DFT results

| Compound | Space group | Method | Remark | Formation energy referenced to the Pnma phases of CaTiO3 and MgTiO3 [meV per atom] |
|---|---|---|---|---|
| orthorhombic CaMgTi2O6 | Pmn2_1 | PBEsol | doubtful: the cell and its end members may not have kept one structure | 18.95 |